{"compound": "Tl3Pu2ZrTe6", "space_group": "C2/m, monoclinic", "method": "r2SCAN+rVV10", "local magnetic moment on Pu [μB]": 5.13, "local magnetic moment on Zr [μB]": 0.28}
{"compound": "C22H28MnN6O10S2", "space_group": "P-1, triclinic", "method": "r2SCAN+rVV10", "local magnetic moment on Mn [μB]": 4.26}
{"compound": "Pd14PtBi", "space_group": "Amm2", "method": "r2SCAN", "local magnetic moment on Pt [μB]": 0.20}
{"compound": "TiRuC", "space_group": "P-62m, hexagonal", "method": "r2SCAN", "local magnetic moment on Ru [μB]": 0.06}
{"compound": "Ni2PtAu", "space_group": "P4/nmm, tetragonal", "method": "r2SCAN", "local magnetic moment on Pt [μB]": 0.33}
{"compound": "TiV6W5", "space_group": "Immm", "method": "r2SCAN", "local magnetic moment on Ti [μB]": 0.27}
{"compound": "Mn2Co2Ir2AlSi", "space_group": "P-4m2, tetragonal", "method": "r2SCAN", "local magnetic moment on Co [μB]": 1.33, "local magnetic moment on Ir [μB]": 0.15, "local magnetic moment on Al [μB]": -0.07, "local magnetic moment on Si [μB]": -0.05}
{"compound": "Na2CeCrF8", "space_group": "P-1", "method": "r2SCAN+U", "local magnetic moment on Ce [μB]": 0.93, "local magnetic moment on Cr [μB]": 2.40}
{"compound": "Nb6InBi", "space_group": "Pm-3", "method": "r2SCAN", "local magnetic moment on Nb [μB]": 0.06}
{"compound": "K4MnNp3S8", "space_group": "R-3m, rhombohedral", "method": "r2SCAN+rVV10", "local magnetic moment on Mn [μB]": -4.48, "local magnetic moment on Np [μB]": 3.41}
{"compound": "K2SrPuF8", "space_group": "I-4m2, tetragonal", "method": "r2SCAN+U", "local magnetic moment on Pu [μB]": 3.60}
{"compound": "K2PaPuSe4", "space_group": "P2/m, monoclinic", "method": "r2SCAN+rVV10", "local magnetic moment on Pa [μB]": 1.23, "local magnetic moment on Pu [μB]": 5.10}